Simulation summary

ZrPtGe₂ (Pmma, No. 51) | DFT (LDA) | cell volume: 134.1 Å³ | number of atoms in the cell: 8